DFT results

crystal  symmetry  functional  remark  result
CsSc4Se6  P2/m  DFT (PBEsol)  -  volume of the unit cell 296.0 Å³; number of formula units Z 1
La5ZnSe4  I4/mmm  r²SCAN+rVV10  -  volume of the unit cell 570.0 Å³; number of atoms in the cell 20; volume per atom 28.50 Å³
In3GaSbP3  R3m  DFT (PBEsol)  -  volume of the unit cell (hexagonal axes) 625.6 Å³; number of atoms in the cell 24
Cs2MnPdBr6  Fm-3m  r²SCAN+U+rVV10  -  volume of the unit cell (40 atoms) 1202 Å³
Nb3Cr  Immm  r²SCAN-L  -  volume of the unit cell 131.9 Å³; number of formula units Z 2
Mg2TiGeO6  R3  rigid-ion Morse (force field)  -  volume of the unit cell (hexagonal axes) 307.3 Å³; number of atoms in the cell 30
La8SiAs5  I-4  r²SCAN+rVV10  -  volume of the unit cell 778.7 Å³; number of formula units Z 2; volume per atom 27.81 Å³
LiH  Fm-3m  PET-OMAD-S (machine-learned potential)  -  volume of the unit cell 62.40 Å³; number of atoms in the cell 8
Sb2Se2S  R-3m  r²SCAN+rVV10  -  volume of the unit cell (hexagonal axes) 392.7 Å³; number of atoms in the cell 15
hexagonal La2O3  P-3m1  PET-MAD-S 1.6 (machine-learned potential)  -  volume of the unit cell 81.52 Å³; number of atoms in the cell 5
Tl2Sr2CaCu2O8  I4/mmm  r2SCAN meta-GGA  -  volume of the unit cell (Z = 2) 413.7 Å³
L21 TiCo2Sn  -  MACE-MPA-0 (machine-learned potential)  -  volume of the unit cell 222.1 Å³; number of atoms in the cell 16
simple cubic Ge  Pm-3m  rSCAN  -  volume of the unit cell 19.16 Å³; number of atoms in the cell 1
SrZn2F6  P-31m  r2SCAN meta-GGA  -  volume of the unit cell 127.2 Å³; number of atoms in the cell 9; volume per atom 14.13 Å³
HfZr4N5  C2/m  SevenNet-l3i5 (machine-learned potential)  -  volume of the unit cell (20 atoms) 243.2 Å³
KO2  Immm  r2SCAN meta-GGA  -  volume of the unit cell (Z = 2) 100.8 Å³
Bi2WO6  C2/m  r2SCAN meta-GGA  -  volume of the unit cell 497.9 Å³; number of formula units Z 4
antiperovskite Sr3SnO  Pm-3m  r2SCAN meta-GGA  -  volume of the unit cell 136.3 Å³; number of atoms in the cell 5; volume per atom 27.26 Å³
BiCrO3  R3c  r2SCAN meta-GGA  not the ground state  volume of the unit cell (hexagonal axes) 359.7 Å³; number of formula units Z 6; volume per atom 11.99 Å³
Fe4CdB4Pb  Cmmm  DFT (PBE)  -  volume of the unit cell 223.7 Å³; number of formula units Z 2
KCl  Cmcm  PET-OMAD-S+D3(BJ) (machine-learned potential)  -  volume of the unit cell 285.8 Å³; number of formula units Z 4; volume per atom 35.72 Å³
In5Sn7  Pmm2  r2SCAN meta-GGA  -  volume of the unit cell 323.3 Å³; number of atoms in the cell 12
CaTi2N3  Immm  r2SCAN meta-GGA  -  volume of the unit cell 142.2 Å³; number of formula units Z 2; volume per atom 11.85 Å³
NiTh(PO4)2  P-3m1  r²SCAN+U  -  volume of the unit cell (12 atoms) 150.4 Å³
NaBa2SrTi2Ta2O12  P-4m2  r2SCAN meta-GGA  -  volume of the unit cell (Z = 1) 254.6 Å³; volume per atom 12.73 Å³
BaAu2Ge2  I4/mmm  DFT (PBEsol)  -  volume of the unit cell 221.5 Å³; number of formula units Z 2
PdNiGeSi  Pmn2_1  SevenNet-l3i5 (machine-learned potential)  -  volume of the unit cell 115.0 Å³; number of atoms in the cell 8
TaTiCo6  P4/mmm  DFT (PBEsol)  -  volume of the unit cell (8 atoms) 90.14 Å³
Li2Ba3(O2)4  P-1  HSE06 hybrid DFT  -  volume of the unit cell 190.1 Å³; number of atoms in the cell 13
GaPOS3  P1  DFT (PBEsol)  -  volume of the unit cell 123.2 Å³; number of formula units Z 1
EuNiGe3  I4mm  r2SCAN meta-GGA  -  volume of the unit cell 183.7 Å³; number of atoms in the cell 10
WC-type MoN  -  r²SCAN+rVV10  -  volume of the unit cell 20.13 Å³; number of atoms in the cell 2